Simulation summary

Boltzmann equation in r2SCAN+U predicts that LiNiCr(PO4)2 in Pmn2_1, #31 (remark: without scattering by spins) has a κL,max/κL,min at room temperature from the r²SCAN+U phonon BTE of 1.46, a κ_lat along the lowest-conductivity axis (T = 300 K, BTE, r²SCAN+U) of 7.49 W/m·K and an isotropically averaged lattice contribution to the thermal conductivity at room temperature (DFT+U, r2SCAN functional) of 9.70 W/m·K.